Task: estimate the r2SCAN result for Ba2MgAl3Sn4 (P-4m2).
Answer: reflection dip wavelength λ_dip 710 nm and dip reflectance 50 %

Q: What does r2SCAN give for Ba1 La2 Ni1 (R3m, rhombohedral)?
A: The average volume per atom is 38.8 A^3/atom.

Task: estimate the vdW-DF3-opt1 result for Ag1 Au4 Ba2 Mg1 Zn4 (C2/m, monoclinic).
Answer: computed energy gap 0.00 eV

Q: What does r2SCAN give for SrMgAg2Al2 (P-3m1)?
A: The mean Bader atomic volume of strontium is 21.4 Å^3, the mean Bader atomic volume of magnesium is 6.3 Å^3, the mean Bader atomic volume of silver is 33.6 Å^3 and the mean Bader atomic volume of aluminum is 19.9 Å^3.

Q: What does r2SCAN + spin-orbit coupling give for p-type conduction in Al2 Pb1 S4 (Cccm, orthorhombic)?
A: The Seebeck coefficient (1e+18 cm⁻³ doping, 600 K) is 721 uV/K, the Seebeck coefficient (1e+19 cm⁻³ doping, 600 K) is 523 uV/K, the Seebeck coefficient (1e+20 cm⁻³ doping, 600 K) is 326 uV/K and the Seebeck coefficient (1e+21 cm⁻³ doping, 600 K) is 144 uV/K.

Task: estimate the r2SCAN result for Sc2 Si1 Te1 (R-3m, rhombohedral).
Answer: second-order elastic constant C11 126 GPa, second-order elastic constant C12 39.7 GPa, second-order elastic constant C13 48.4 GPa, second-order elastic constant C33 120 GPa, second-order elastic constant C44 55.2 GPa and second-order elastic constant C14 15.3 GPa

Task: estimate the HSE06 result for Sr on Au's site in K3Au3Sb2 (R-3m) (remark: further charges may be stable).
Answer: (+1/0) charge transition level above the VBM 1.38 eV and (+1/0) charge transition level below the CBM 0.01 eV

Q: What does r2SCAN give for Pt8 Si1 Ti2 (Immm, orthorhombic)?
A: The computed energy gap is 0.00 eV.

Task: estimate the HSE06 + spin-orbit coupling result for p-type conduction in Cs1 H4 Li1 N2 (P6222, hexagonal) (remark: The holes are so heavy that they may hop rather than move in bands, which the calculation assumes).
Answer: maximum PF/τ at 300 K 11 ×10¹⁰ W/(m K² s), maximum PF/τ at 600 K 11 ×10¹⁰ W/(m K² s) and maximum PF/τ at 900 K 10 ×10¹⁰ W/(m K² s)

Q: What does phonons at Γ and the response to a field (r2SCAN+rVV10) give for Ga3 In1 Te4 (P63mc, hexagonal)?
A: The ε_static as supplied to AMSET is 10.4 and the polar phonon effective energy ħω_eff is 24 meV.

Task: estimate the r2SCAN result for Nb12RuSn3 (Pmmm).
Answer: number of 5p electrons per tin atom in filled states 2.8 and mean energy of the filled tin 5p states measured from the Fermi level -3.37 eV

Q: What does r2SCAN+U give for Ag3PuF8 (C2/m)?
A: The number of 4d electrons per silver atom in filled states is 9.7, the mean energy of the filled silver 4d states measured from the Fermi level is -1.23 eV, the number of 6d electrons per plutonium atom in filled states is 1.1, the mean energy of the filled plutonium 6d states measured from the Fermi level is -4.87 eV, the number of 5f electrons per plutonium atom in filled states is 4.6 and the mean energy of the filled plutonium 5f states measured from the Fermi level is -2.01 eV.

Task: estimate the r2SCAN + spin-orbit coupling result for holes in Cd2As3I (C2/c) (remark: The undoped crystal's own electrons and holes change the coefficient by 10 μV/K or more up to 10¹⁸ per cm³ at 900 K, and the second set's often at heavier doping and lower temperature too. Those values hang on the gap, and on giving electrons and holes the same relaxation time. r2SCAN usually makes a gap too narrow. HSE06 gives these bands a gap of 1.44 eV).
Answer: maximum PF/τ at 300 K 14 ×10¹⁰ W/(m K² s), maximum PF/τ at 600 K 32 ×10¹⁰ W/(m K² s) and maximum PF/τ at 900 K 41 ×10¹⁰ W/(m K² s)

Q: What does r2SCAN+rVV10 give for Au3HfTe4 (P-43m)?
A: The N(EF) is 0.44 per eV per atom.

Q: What does r2SCAN + spin-orbit coupling give for electrons in Ba9Ge4O (I4/m) (remark: The undoped crystal's own electrons and holes change the coefficient by 10 μV/K or more up to 10¹⁹ per cm³ at 600 K and up to 10²⁰ at 900 K, and the second set's often at heavier doping and lower temperature too. Those values hang on the gap, and on giving electrons and holes the same relaxation time. r2SCAN usually makes a gap too narrow. HSE06 gives these bands a gap of 0.39 eV)?
A: The Seebeck coefficient (1e+18 cm⁻³ doping, 900 K) is -161 uV/K, the Seebeck coefficient (1e+19 cm⁻³ doping, 900 K) is -178 uV/K, the Seebeck coefficient (1e+20 cm⁻³ doping, 900 K) is -208 uV/K and the Seebeck coefficient (1e+21 cm⁻³ doping, 900 K) is -85 uV/K.

Task: estimate the r2SCAN result for a dilute B solute on Si's site in Ni2Si (Pnma).
Answer: ΔH_soln (at solute saturation) 0.69 eV and volume change -5.4 Å³ per solute atom

Task: estimate the r2SCAN result for Ag1 Ca2 Cu1 F2 Te2 (P-4m2, tetragonal).
Answer: average volume per atom 19.9 A^3/atom

Task: estimate the r2SCAN result for Ca1 La4 Mg1 (P4/mmm, tetragonal).
Answer: incompressibility 23 GPa

Q: What does HSE06 give for a neutral O interstitial in Pt5In2 (Cccm) (28-atom cell, Pt-rich) (remark: doubtful: it includes the strain energy of another functional's geometry)?
A: The E_f is 0.21 eV.

Task: estimate the r2SCAN+rVV10 result for amorphous Si23.3P6.8K4.1O65.8 (remark: a learned potential made the glass).
Answer: harmonic specific heat at 100 K 0.293 J g⁻¹ K⁻¹, harmonic specific heat at 150 K 0.433 J g⁻¹ K⁻¹, harmonic specific heat at 200 K 0.550 J g⁻¹ K⁻¹, harmonic specific heat at 250 K 0.648 J g⁻¹ K⁻¹, harmonic specific heat at 300 K 0.730 J g⁻¹ K⁻¹ and harmonic specific heat at 400 K 0.857 J g⁻¹ K⁻¹

Q: What does r2SCAN+rVV10 give for the 119Sn Mössbauer parameters of Bi2 Se1 Sn1 (P21/m, monoclinic)?
A: The Sn isomer shift δ (vs. CaSnO3 or SnO2) is 3.38 mm/s, the Sn quadrupole splitting is 1.19 mm/s, the tin electric field gradient (Vzz) is -14.3 ×10²¹ V/m² and the asymmetry parameter η of the Sn EFG tensor is 0.04.

Task: estimate the r2SCAN result for Al2 Cu1 W1 (Cmmm, orthorhombic).
Answer: aluminum electric field gradient (Vzz) -3.98 ×10²¹ V/m², asymmetry parameter η of the Al EFG tensor 0.79, magnitude of CQ(Al) 14.1 MHz and highest nuclear quadrupole resonance frequency of aluminum 3.86 MHz

Task: estimate the r2SCAN result for Ir1 K2 O12 Os3 (C2, monoclinic).
Answer: 5d-projected local density of states at the Fermi level per eV per iridium atom 0.92, 5d-projected local density of states at the Fermi level per eV per osmium atom 0.69 and 2p-projected local density of states at the Fermi level per eV per oxygen atom 0.23

Q: What does r2SCAN give for In3 Ir1 Sc4 (P4/mmm, tetragonal) (remark: the magnetic order is undecided)?
A: The net magnetization is 0.00 μB per atom.

Task: estimate the r2SCAN result for Ag1 Hf1 Ni1 (I4mm, tetragonal).
Answer: shear modulus 57 GPa and modulus of elasticity 152 GPa

Task: estimate the r2SCAN result for Tl3V5O14 (P31m).
Answer: ρ 5.36 g/cc, E_hull (compound itself excluded from the hull) -12 meV atom⁻¹ and cohesive energy (E_coh) 5.40 eV/atom

Task: estimate the r2SCAN result for Mn6 Nb1 Ti5 (Immm, orthorhombic).
Answer: net magnetization 0.35 μB per atom

Q: What does HSE06 give for a (110)-oriented Ni3 Sb1 Sn2 surface (Cmcm, orthorhombic) (film 17.7 angstroms in thickness)?
A: The work function Φ is 4.63 eV.

Task: estimate the r2SCAN+rVV10 result for As2 In1 Te3 Y6 (C2/m, monoclinic).
Answer: mean Bader atomic volume of yttrium 16.8 Å^3, mean Bader atomic volume of indium 39.8 Å^3, mean Bader atomic volume of arsenic 34.8 Å^3 and mean Bader atomic volume of tellurium 40.6 Å^3

Task: estimate the r2SCAN result for Al2 N1 Ni1 Zr3 (Fd-3m, cubic).
Answer: nitrogen electric field gradient (Vzz) -0.81 ×10²¹ V/m², asymmetry parameter η of the N EFG tensor 0.00, magnitude of CQ(N) 0.401 MHz and highest nuclear quadrupole resonance frequency of nitrogen 0.301 MHz

Task: estimate the r2SCAN+rVV10 result for GaAlSb2 (I-42d).
Answer: ρ 4.90 g/cc, E_hull (compound itself excluded from the hull) 3 meV atom⁻¹ and cohesive energy (E_coh) 3.30 eV/atom

Q: What does r2SCAN give for Ag5 Ba2 Ge3 (P-4m2, tetragonal)?
A: The N(EF) is 0.35 per eV per atom.